Calculated properties

Formula  Symmetry  Method  Result
ordered Ca4MnSe1.5S3.5  R-3m  r²SCAN+rVV10  unit cell volume (hexagonal axes, 60 atoms) 1351 Å³; volume per atom 22.52 Å³
rock-salt AlAs  Fm-3m  LDA  unit cell volume (8 atoms) 142.3 Å³